First-principles data

crystal  symmetry  case  theory  result  measured
Nb₉Pd  R3̄m, #166  -  rev-vdW-DF2  mean atomic volume 18 Å³/atom  -
zinc-blende ZnS  F4̄3m, #216  +3% biaxial strain in (001), no Poisson relaxation  WC  hole eff. mass (directional harmonic avg.) 0.363 m_e  unstrained ZnS (zincblende, F-43m): hole mass 0.59 m_e (300 K)